Simulation summary

According to GGA-PBE, Tl2SnPbI6 (P4/mmm, no. 123) has a conventional cell volume of 501.8 Å³ and a number of atoms in the cell of 10.